We ran r2SCAN+rVV10 with HSE06 band edges on W on Ta's site in TaI2Cl3 [P-1] and found that its zero-phonon line for electron capture in charge state +1 is 1.68 eV, its structural relaxation energy after a defect of charge +1 captures an electron is 0.25 eV, its average phonon energy ⟨ħω⟩ for electron trapping at a defect of charge +1 is 25 meV, its lower bound on the Huang–Rhys factor S for electron capture in charge state +1 is 9.9, its classical electron capture barrier for charge state +1 is 2.10 eV and its emission peak energy for radiative electron capture in charge state +1 is 1.44 eV.

We ran r2SCAN with HSE06 band edges on a silicon dopant on a nitrogen site (Si_N) in MgNH [P6/m] (Wyckoff site 6k, x = 0.08, y = 0.35, z = 0.5) (remark: further charges may be stable) and found that its 0–0 transition energy for hole capture starting from charge state -1 is 2.85 eV, its structural relaxation energy after a defect of charge -1 captures a hole is 0.85 eV, its average phonon energy for hole capture in charge state -1 is 67 meV, its lower-bound estimate of the Huang–Rhys parameter S for hole trapping in charge state -1 is 12.6 and its vertical emission energy for radiative hole capture by the -1 state is 2.00 eV.

We ran DD-RSH-CAM on an indium dopant on a carbon site (In_C) in Si₂(CN₂)N₂ [Aea2] (remark: further charges may be stable) and found that its zero-phonon line for electron capture in charge state 0 is 4.39 eV, its average phonon energy ⟨ħω⟩ for electron trapping at a defect of charge 0 is 82 meV and its emission peak energy for radiative electron capture in charge state 0 is 3.39 eV.

When a magnesium dopant on a thulium site (Mg_Tm) in Tm₆UO₁₂ [R-3] is calculated with r2SCAN with HSE06 band edges, the zero-phonon line for electron capture in charge state 0 is 2.49 eV, the structural relaxation energy after a defect of charge 0 captures an electron is 1.25 eV, the average phonon energy ⟨ħω⟩ for electron trapping at a defect of charge 0 is 50 meV, the lower bound on the Huang–Rhys factor S for electron capture in charge state 0 is 24.9, the classical electron capture barrier for charge state 0 is 0.31 eV and the emission peak energy for radiative electron capture in charge state 0 is 1.24 eV.